Simulation summary

Formula & Symmetry & Case & Functional & Remark & Surface energy [J/m2] \\
\hline
Be3Al2Si6O18 & P6/mcc & (11-20) surface & r²SCAN & perhaps lowered by a distortion & 1.76 \\
Ta2C(100) surface & Pnma, No. 62 & top layer Ta, then C & r²SCAN & - & 3.88 \\
Au2Ti4SiN2(0001) surface & P6_3/mmc, No. 194 & - & r²SCAN & - & 1.05 \\
MgMo2O7 & P21/c & (001) surface & r²SCAN+rVV10 & - & 0.30 \\
Mo3TiAs4(210) surface & Pm, No. 6 & - & r²SCAN+rVV10 & - & 1.72 \\
InIr4Sc5(110) surface & P4/mmm, No. 123 & 8.8 Å thick film & vdW-DF3-opt1 & - & 1.85 \\
Ni2MgY2(111) surface & P4/mbm, No. 127 & spin polarization neglected & r²SCAN & - & 1.31 \\
TiAl3-type Ga3Hf(112) surface & - & top layer Ga3Hf, then Ga3Hf & r²SCAN & - & 1.37 \\
MnTiGeO5 & P-1 & (110) surface & r²SCAN+U & - & 0.81 \\
CdCu2GeTe2Se2(100) surface & C2, No. 5 & top layer a half-occupied layer of Cu, then TeSe & r²SCAN+rVV10 & - & 0.43 \\
β′-AlNi2Ti(110) surface & - & 6.2 Å thick film & WC & doubtful: it includes the strain energy of another functional's geometry & 2.00 \\
Mg3MnRh4 & Im-3m & (111) surface & r²SCAN & - & 2.10 \\
zinc-blende MnTe(331) surface & - & - & r²SCAN+rVV10 & may be polar & 0.58 \\
NiAs-type TiSb & P63/mmc & (10-10) surface, ending in Sb over 2 Ti & r²SCAN & - & 1.11 \\
Sn4PbS5(100) surface & I4, No. 79 & 9.1 Å thick film & PBEsol & - & 0.27 \\
WCaN2(10-11) surface & P6_3/mmc, No. 194 & - & r²SCAN & - & 2.29 \\
W8Sn5O22(10-12) surface & P6_3/m, No. 176 & - & r²SCAN & - & 0.68 \\
AlSi4C4N(170) surface & Cmc2_1, No. 36 & - & r²SCAN & - & 2.67 \\
Ag3O4(010) surface & P2_1/c, No. 14 & 13.8 Å thick film & vdW-DF-C09 & - & 1.21 \\
TlSb(21-30) surface & P6_3mc, No. 186 & - & r²SCAN & - & 0.25 \\
LaCuTe2 & Pnma & (101) surface & r²SCAN+rVV10 & - & 0.40 \\
GaIn3Sb4(110) surface & I-42m, No. 121 & - & r²SCAN+rVV10 & - & 0.58 \\
Ti10O19(20-1) surface & C2/m, No. 12 & - & r²SCAN & - & 0.56 \\
Ti2SrBaO6(01-12) surface & R3m, No. 160 & - & r²SCAN+rVV10 & may be polar & 1.40 \\
ReTaBaNaO6(100) surface & F-43m, No. 216 & - & PBEsol & - & 1.24 \\
SbTeSe3(10-1) surface & P-1, No. 2 & - & r²SCAN+rVV10 & - & 0.15 \\
Ca3YZn4 & P4/mmm & (110) surface & r²SCAN & - & 0.83 \\
D019 SnMg3(10-11) surface & - & top layer 2 Mg, then MgSn & r²SCAN & - & 0.64 \\
AgSbN2(112) surface & I-42d, No. 122 & - & r²SCAN & - & 1.05 \\
Sc4P3(310) surface & I-43d, No. 220 & - & r²SCAN & - & 1.35 \\
V2TiGeN(130) surface & Cmcm, No. 63 & - & r²SCAN & - & 1.46 \\
BaSrLuBiO6 & F-43m & (100) surface & r²SCAN & perhaps lowered by a distortion & 1.07 \\